DFT results

r²SCAN+rVV10 run on CdSiTe3 (space group R-3) finished: net magnetic moment = 0.00 μB per formula unit